Computed values

r²SCAN predicts that Zn on the Ga site paired with Ga on the As site (Zn_{Ga}–Ga_{As}) in GaAs has an E(+1/0) - E_VBM of -0.04 eV, an acceptor ionization energy (0/−1) of 0.18 eV and an E(−1/−2) - E_VBM of 0.97 eV. r²SCAN gives V4GaAsN2 (space group #187) a magnetic ordering temperature in the mean-field approximation of 297 K, a ΘCW of -445 K and a magnon bandwidth W of 328 meV. r²SCAN gives K3Na4Hg4 (space group Immm) a 5d-projected local density of states at the Fermi level per eV per mercury atom of 0.004. r²SCAN predicts that YWN3 (space group #40) (remark: signs depend on the cell's orientation) has a r23^ion of -1.72 pm/V, a r42^ion of 0.51 pm/V, a r33^ion of 0.58 pm/V, a r51^ion of 0.16 pm/V and a r13^ion of 0.51 pm/V. HSE gives Ca4Ni3CoSi8O24 (space group #3) a max. abs. magnetic moment per Co atom (within atomic spheres) of 2.64 Bohr magnetons and a max. abs. magnetic moment per Ni atom (within atomic spheres) of 1.74 Bohr magnetons. PET-MAD-S 1.6 (machine-learned potential) gives Cu2MoWO7 (space group #2) a mean atomic volume of 12.1 Å^3/atom. r²SCAN+rVV10 gives Cd4SeS3 (space group #31) a F_vib(50 K) of 29 meV atom⁻¹, a F_vib(100 K) of 23 meV atom⁻¹, a F_vib(200 K) of -1 meV atom⁻¹, a F_vib(298 K) of -35 meV atom⁻¹, a F_vib(600 K) of -184 meV atom⁻¹ and a F_vib(1000 K) of -439 meV atom⁻¹. PET-MAD-S 1.6 (machine-learned potential) predicts that W2PtPd3 (space group #25) has a bulk modulus B of 241 GPa. r²SCAN+rVV10 predicts that Rb4PdPtAs2 (space group #12) has a net magnetization of 0.052 T and a spin polarization P at the Fermi energy of -32 %. r²SCAN gives Gd(SeO3)Cl (space group #62) (at 300 K) an a-axis lattice thermal conductivity of a single 100 nm grain of 0.77 W m-1 K-1, a κL along b in a single 100 nm grain of 2.4 W m-1 K-1 and a lattice thermal conductivity along the c axis within a single 100 nm grain of 1.3 W m-1 K-1. r²SCAN with spin–orbit coupling predicts that VWF6 (space group #148) has a vanadium orbital moment m_orb for S ∥ c of -0.035 Bohr magnetons, a tungsten orbital moment m_orb for S ∥ c of -0.255 Bohr magnetons, a fluorine orbital moment m_orb for S ∥ c of 0.005 Bohr magnetons, a vanadium orbital moment m_orb for S ∥ a of -0.084 Bohr magnetons, a tungsten orbital moment m_orb for S ∥ a of -0.386 Bohr magnetons and a fluorine orbital moment m_orb for S ∥ a of -0.002 Bohr magnetons. r²SCAN+rVV10 gives C5H6Cl3GeN (space group P21/c) an energy above the convex hull of 141 meV atom⁻¹, a cohesive energy per atom of 4.43 eV/atom and a mass density of 1.95 g/cc. Experiment gives SrBi2Ta2O9 (Cmc21) a density of 8.801 g/cm³ (from XRD lattice parameters). r²SCAN gives Aurivillius-phase SrBi2Ta2O9 (space group #36) a mass density of 8.66 g/cc, an energy relative to competing phases of -19 meV atom⁻¹ and a cohesive energy per atom of 6.02 eV/atom. HSEsol predicts that CdHgSSe(11-20) surface (space group #156) (4.2 Å film) has a surface ionization potential of 6.27 eV. r²SCAN gives Zr2MoO4(PO4)2 (space group Pbcn) an ω_max of 1217 1/cm, a maximum ωLO(Γ) of 1217 1/cm, an arithmetic mean of the phonon frequencies of 457 1/cm, an equivalent Debye temperature for the first phonon frequency moment of 877 K, a largest phonon DOS gap of 166 1/cm and a zero-point vibrational energy of 85.0 meV atom⁻¹. HSE predicts that Bi2S2Se (space group #71) has a theoretical band gap of 1.23 eV. r²SCAN predicts that TiFeP (space group P21/m) has a 3d orbital population per Ti atom (occupied states) of 3.1, a barycentre of the filled part of the Ti 3d band referenced to the Fermi energy of -2.64 eV, a 3d orbital population per Fe atom (occupied states) of 6.9, a barycentre of the filled part of the Fe 3d band referenced to the Fermi energy of -2.73 eV, a 3p orbital population per P atom (occupied states) of 3.9 and a barycentre of the filled part of the P 3p band referenced to the Fermi energy of -5.30 eV. r²SCAN gives Ba2EuBiO6 (space group P-1) a formation energy from the elements of -2.48 eV/atom. r²SCAN gives half-Heusler ZrPdSn (at 300 K) a cubic anharmonicity of the forces at classical thermal amplitudes as a percentage of the harmonic term of 14, a Γ_4ph as a percentage of Γ_total for heat-carrying phonons of 5 and a Wigner coherence term as a percentage of total κL of 0.00. r²SCAN predicts that CeAuO (space group #129) has a net magnetization of 0.18 T and a spin polarization P at the Fermi energy of 83 %. r²SCAN gives Sr2Pt4Ge3P (space group #115) an imaginary part of the interband dielectric function at 0.5 eV of 61, an imaginary part of the interband dielectric function at 0.75 eV of 38, an imaginary part of the interband dielectric function at 1 eV of 27, an imaginary part of the interband dielectric function at 1.25 eV of 24, an imaginary part of the interband dielectric function at 1.5 eV of 23 and an imaginary part of the interband dielectric function at 2 eV of 13. r²SCAN gives TiOs3Be8 (space group #156) a formation energy from the elements of -0.44 eV/atom. r²SCAN predicts that TiRh4 (space group #87) has a reflectivity at 450 nm of 72 %, a reflectivity at 550 nm of 71 %, a reflectivity at 633 nm of 73 % and a reflectivity at 650 nm of 74 %. GGA-PBEsol gives Mg3Y3RhCuZn (space group #174) a density of states within about 0.4 eV of the Fermi energy of 0.762 states/eV per atom.